First-principles data

## CdSnP2 (space group I-42d)
dielectric-dependent hybrid r2SCAN results
calculated Eg (with SOC): 1.32 eV
experiment: band gap 1.17 eV (chalcopyrite)

## monoclinic MnFeCo2Si2 (space group P21/c), 2:2 superlattice
hybrid DFT (HSE06) results
remark: doubtful: the cell isn't fully relaxed
magnetic moment per atom: 1.34 μB per atom

## tetragonal Tl4Zn3F10 (space group I4/mmm)
DFT (r2SCAN) results
nearest-neighbour Zn–F distance: 1.99 angstrom
nearest-neighbour Tl–F distance: 2.90 angstrom

## rhombohedral Li2MgGa (space group R-3m), (01-12) face
DFT (r2SCAN) results
electron work function: 2.83 eV

## orthorhombic Na3BaSr2BiAs2 (space group Amm2)
r2SCAN+rVV10 results
EFG tensor eigenvalue Vzz for Ba: 10.9 ×10²¹ V/m²
EFG asymmetry (Ba): 0.09
magnitude of e²qQ/h at the Ba site: 62.4 MHz
maximum barium nuclear quadrupole resonance (NQR) frequency: 31.3 MHz
EFG tensor eigenvalue Vzz for Sr: 5.96 ×10²¹ V/m²
EFG asymmetry (Sr): 0.02

## tetragonal Mg6PtZn (space group I4/mmm)
DFT (r2SCAN) results
σ_abs/V for a small spherical nanoparticle in water at λ = 400–700 nm: 9.9 μm²/μm³
σ_abs/V for a small spherical nanoparticle in water at λ = 700–1350 nm: 2.3 μm²/μm³

## rhombohedral CaSc3Rh4 (space group R-3m)
DFT (r2SCAN) results
L* value: 76
a* coordinate in CIELAB color space: 4
CIE b*: 24
CIELAB chroma C*: 24

## tetragonal LaZn2InAl (space group I-4m2)
DFT (r2SCAN) results
La 5d PDOS at EF (states/eV/La atom): 0.62
La 4f PDOS at EF (states/eV/La atom): 0.073
Zn 3d PDOS at EF (states/eV/Zn atom): 0.009
In 5s PDOS at EF (states/eV/In atom): 0.022
In 5p PDOS at EF (states/eV/In atom): 0.22
Al 3p PDOS at EF (states/eV/Al atom): 0.22

## tetragonal VPd6Cu (space group P4/mmm)
r2SCAN + spin-orbit coupling results
magneto-crystalline anisotropy energy density K_MCA: 0.065 MJ/m³

## orthorhombic SiI4 (silicon tetraiodide) (space group Pbcn)
diffusion Monte Carlo on cohesion (with LDA's fixed nodes, against r2SCAN) results
DMC correction to the cohesive energy: 0.10 eV atom⁻¹

## SnSe2 (space group Fd-3m), electrons
r2SCAN + spin-orbit coupling results
remark: The undoped crystal's own electrons and holes change the coefficient by 10 μV/K or more up to 10¹⁸ per cm³ at 600 K and up to 10¹⁹ at 900 K, and the second set's often at heavier doping and lower temperature too. Those values hang on the gap, and on giving electrons and holes the same relaxation time. r2SCAN usually makes a gap too narrow. HSE06 gives these bands a gap of 0.92 eV
Seebeck coefficient S at T = 600 K and doping concentration 1e+18 cm⁻³: -374 uV/K
Seebeck coefficient S at T = 600 K and doping concentration 1e+19 cm⁻³: -351 uV/K
Seebeck coefficient S at T = 600 K and doping concentration 1e+20 cm⁻³: -170 uV/K
Seebeck coefficient S at T = 600 K and doping concentration 1e+21 cm⁻³: -48 uV/K

## P4/nmm ThOS(001) on Pa-3 PtAs2(100)
r2SCAN+rVV10 results
d_min (film–substrate): 2.34 angstrom

## copper cadmium germanium selenide (001)/germanium(110) heterostructure, coincidence cell 2
r2SCAN+rVV10 with HSE06 band edges results
valence band step from Ge to Cu2CdGeSe4: -0.985 eV
conduction band step from Ge to Cu2CdGeSe4: -0.828 eV

## tetragonal Sr3Ga2O6 (space group I4/mmm)
DFT (r2SCAN) results
phonon cut-off frequency ν_max: 695 cm⁻¹
highest zone-centre LO frequency: 695 cm⁻¹
phonon band center: 290 cm⁻¹
θD (from mean phonon frequency): 557 K
widest gap in the phonon density of states: 0 cm⁻¹
zero-point vibrational energy (ZPVE): 54.0 meV/atom

## hexagonal La3Co2In4 (space group P-6)
DFT (r2SCAN) results
remark: metallic, and in good metals electrons carry most of the heat
bulk/shear modulus ratio: 2.02
compressional wave velocity: 3.72 km/s
transverse speed of sound: 2.03 km/s
Debye sound velocity vD: 2.27 km/s
TD: 232 K
minimum lattice contribution to the thermal conductivity: 0.51 W/(m K)

## rhombohedral AgScTe2 (space group R-3m)
r2SCAN+rVV10 results
hole effective mass mh* in the (001) plane: 0.18 mₑ
hole mass parallel to the c-axis: 0.74 mₑ